Q: What does PBEsol+DMFT give for the (001) surface of MgTiZn in P4/nmm (10.3 Å film)?
A: The γ is 4.485 mJ/(mol K²).

Task: estimate the PBEsol+DMFT result for Nb2WMo in C2/m.
Answer: γ 6.212 mJ/(mol K²)

Q: What does PBEsol+DMFT give for RhCo$_5$ in P4/mmm, tetragonal?
A: The γ is 91.20 mJ/(mol K²).

Task: estimate the PBEsol+DMFT result for Nb in Fd$\bar{3}$m, cubic.
Answer: γ 2.439 mJ/(mol K²)
When Nb (bcc, Im-3m) is measured, the Sommerfeld coefficient is 7.53 mJ/(mol K²).